Simulation summary

Crystal	Space group	Theory	Result
Mg8In2Ga	C2/m	DFT-r2SCAN	convex hull distance ΔE_hull 49 meV per atom; cohesive energy per atom 2.01 eV/atom; electronic density of states at the Fermi level N(EF) 0.36 per eV per atom; γ_bare 9.3 mJ/(mol K²); crystal density 3.43 g/cm3
Mn2Pd7Au2	Imm2	DFT-r2SCAN	convex hull distance ΔE_hull 87 meV per atom; cohesive energy per atom 4.04 eV/atom; electronic density of states at the Fermi level N(EF) 0.33 per eV per atom; γ_bare 8.5 mJ/(mol K²); crystal density 11.91 g/cm3; formation energy per atom including spin-orbit coupling -0.224 eV/atom